First-principles data

* C₈H₁₂Br₂O₄ (P2₁/c, monoclinic): r2SCAN+SOC valence-band spin splitting 0.00 meV, k-linear spin-splitting coefficient of the valence band 0.00 eV Å, SOC-induced conduction-band spin splitting 0.00 meV, SOC-induced spin-splitting parameter α (conduction band) 0.00 eV Å
* Ca2MgPt4Ge3 (P-4m2), -1% biaxial strain in the (110) plane: r2SCAN+SOC DOS near EF (about ±0.2 eV) 0.502 states/eV per atom
* Y₄PdS₃ (Cmmm, orthorhombic): r²SCAN optical dielectric constant (real part, 633 nm) 0.24, ε2 at 633 nm 9.3
* Eu₆NpO₁₂ (R3̄, rhombohedral): r²SCAN nearest-neighbour bond length d(Np–O) 2.07 Å, nearest-neighbour bond length d(Eu–O) 2.24 Å